DFT results

compound  space group  system  theory  remark  result
GeSb2Te4  -  isolated sheet, two monolayers stacked with a 180° twist, tellurium above antimony  DFT (PBE)  doubtful  ionization energy 3.94 eV
MgCu2-type SrAl2  Fd-3m  -  DFT-LDA  -  volume 22.1 Å^3/atom
cubic LuTi3H8  Pm-3m  -  DFT (PBE)  -  polycrystalline longitudinal elastic wave velocity vl 5.563 km s⁻¹; aggregate shear-wave velocity VS 2.605 km s⁻¹; Debye temperature ΘD from the average sound velocity 437.3 K
monoclinic Li2Mg3(CN2)3(N3)2  C2/m  -  r²SCAN+rVV10  -  volume 10.6 Å^3/atom
GaSe containing 10^18.5 Cd atoms/cm³, grown at 900 °C and anion richness 1 (0 = anion-poor, 1 = anion-rich)  -  -  HSE06 defect energies  -  acceptor depth 0.256 eV
triclinic Mn2VO5  P-1  -  r²SCAN+U  -  ΔEf -2.21 eV atom⁻¹
tetragonal ordered AgIn0.5Ga0.5  P4/mmm  with the lattice vectors of Ag2InSn  r2SCAN meta-GGA  -  mean distance to the closest neighbouring atom 3.095 Å; mean distance d_avg of the 12 nearest atoms from the Ga site 3.100 Å
GdB2  Fd-3m  -  r2SCAN meta-GGA  -  ΔEf 0.54 eV atom⁻¹
triclinic BaIn3S5Cl  P1  -  r²SCAN+rVV10  -  theoretical smallest direct gap 2.16 eV
rhombohedral BeZnS2  R3m  (11-20) surface, d_slab = 3.6 Å  DFT (PBEsol)  -  mean distance to the closest neighbouring atom 2.066 Å; film thickness t from the outermost nuclear positions 2.322 Å; shortest interatomic distance 2.001 Å
δ-Ni2Al3  -  -  DFT (PBEsol)  -  basal-plane ρe-ph at 300 K 4.674 uOhm cm; phonon-induced electrical resistivity in the c direction at 300 K 6.630 uOhm cm; λe-ph 0.137; electron mean free path λ (300 K) 28.66 nm
orthorhombic GdThPd2  Amm2  -  r2SCAN meta-GGA  -  ΔEf -0.82 eV atom⁻¹